| Compound | Symmetry | Method | Result |
|---|---|---|---|
| zinc dinitrate (Zn(NO<sub>3</sub>)<sub>2</sub>) | I-42d | r2SCAN+U+rVV10 | conventional cell volume (36 atoms) 498.6 Å³ |
| lead borophosphate (PbBPO<sub>5</sub>) | P3<sub>1</sub>21 | r2SCAN | conventional cell volume (24 atoms) 285.4 Å³ |
| Ti2PtSiGe | Cmmm | PET-OMat-S (machine-learned potential) | conventional cell volume (20 atoms) 308.9 Å³ |
| Pd<sub>3</sub>Al | Fm-3m | PBEsol | conventional cell volume (Z = 4) 230.6 Å³; volume per atom 14.41 Å³ |
| BaAg<sub>2</sub>PtAu | I4mm | PBEsol | conventional cell volume 223.0 Å³; number of atoms in the cell 10 |
| Ca<sub>2</sub>MgMn<sub>2</sub>O<sub>2</sub>N<sub>2</sub> | I4/mmm | r2SCAN | conventional cell volume (Z = 2) 226.3 Å³; volume per atom 12.57 Å³ |
| LaLuNi<sub>4</sub>Ga<sub>2</sub> | P-6m2 | WC | conventional cell volume (Z = 1) 131.6 Å³ |
| hcp scandium | - | r2SCAN | conventional cell volume 49.81 Å³; number of atoms in the cell 2; volume per atom 24.91 Å³ |
| InGa<sub>3</sub>S<sub>4</sub> | P3m1 | PBE+D3(BJ) | conventional cell volume 182.4 Å³; number of atoms in the cell 8; volume per atom 22.80 Å³ |
| RbBaAuO<sub>2</sub> | Cmcm | r2SCAN | conventional cell volume (Z = 4) 435.2 Å³ |
| CsKHg<sub>2</sub>F<sub>6</sub> | Fm-3m | r2SCAN | conventional cell volume (40 atoms) 755.6 Å³ |
| CsMgPdF5 | Cmcm | r2SCAN+rVV10 | conventional cell volume (Z = 4) 462.1 Å³; volume per atom 14.44 Å³ |